orthorhombic Cu2HgSiS4 in Pmn2_1, no. 31, aluminum atom occupying a silicon lattice site by hybrid DFT (HSE06) → transition level above valence band (0/-1) 0.07 eV, transition level below conduction band (0/-1) 1.57 eV